DFT results

According to r²SCAN, RbPd₃O₆ (C2/m) has a calculated Kane energy parameter of the lowest vertical band-to-band transition of 0.00 eV.